| Formula | Space group | Functional | Remark | Result |
|---|---|---|---|---|
| cubic Cd4Te3Se | P-43m, No. 215 | PET-MAD-S 1.6 (machine-learned potential) | - | cell volume 268.8 Å³; number of formula units Z 1; volume per atom 33.60 Å³ |
| tetragonal MgCdO2 | P4/mmm, No. 123 | DFT-PBEsol | - | cell volume (4 atoms) 46.07 Å³; volume per atom 11.52 Å³ |
| monoclinic Li4CuNpO6 | C2, No. 5 | DFT-r2SCAN | - | cell volume (24 atoms) 232.8 Å³ |
| rhombohedral InAlS3 | R3c, No. 161 | PET-OMat-S (machine-learned potential) | - | cell volume (hexagonal axes) 597.7 Å³; number of atoms in the cell 30; volume per atom 19.92 Å³ |
| ThSnS | P4/nmm | DFT-r2SCAN | - | cell volume 149.6 Å³; number of formula units Z 2; volume per atom 24.94 Å³ |
| monoclinic Na2TiCrSe4 | P2/m, No. 10 | MACE-MPA-0 (machine-learned potential) | - | cell volume (Z = 1) 172.0 Å³ |
| tetragonal CaSnO2 | P4mm, No. 99 | DFT-PBE | - | cell volume 74.62 Å³; number of atoms in the cell 4; volume per atom 18.66 Å³ |
| Fe2Co3Si | P-3m1 | DFT-PBEsol | - | cell volume (Z = 1) 64.55 Å³ |
| monoclinic KCa6O6(O2) | P21/c, No. 14 | DFT-r2SCAN | - | cell volume (Z = 4) 843.0 Å³ |
| B1 BaSe | - | DFT (LDA) | - | cell volume (Z = 4) 272.3 Å³ |
| rock-salt MgSe | Fm-3m | DFT-r2SCAN | - | cell volume 163.1 Å³; number of formula units Z 4 |
| CsRb2TcO4 | I-4 | DFT (LDA) | doubtful: it relaxed to a cell whose proportions differ from the given one's by over 8% | cell volume 325.4 Å³; number of formula units Z 2 |
| monoclinic ScGa2RhO6 | Cm, No. 8 | DFT-r2SCAN | - | cell volume (20 atoms) 227.2 Å³ |
| trigonal Pb4HgSnTe6 | P-3m1, No. 164 | DFT-PBE | - | cell volume 406.6 Å³; number of formula units Z 1 |
| cubic Sc3SiC | Pm-3m, No. 221 | DFT-r2SCAN | - | cell volume 86.30 Å³; number of formula units Z 1 |
| tetragonal AuSn | P4/mmm, No. 123 | DFT-PBEsol | - | cell volume 42.38 Å³; number of atoms in the cell 2 |